First-principles data

| Compound | Symmetry | Functional | Elastic constant C44 [GPa] | VRH Poisson's ratio | Polycrystalline P-wave velocity [km/s] | Polycrystalline transverse sound velocity [km/s] | Debye temperature (elastic) [K] |
|---|---|---|---|---|---|---|---|
| BaAlGa | P-6m2, #187 | PET-OMAD-S (machine-learned potential) | 21.66 | 0.237 | 3.788 | 2.223 | 239.2 |